First-principles data

According to r2SCAN with HSE06 band edges, Zn-site Li in ZnCu2SiTe2S2 (C2) has a transition level ε(-1/0) measured from the VBM of 0.08 eV and a transition level ε(-1/0) measured down from the CBM of 1.70 eV.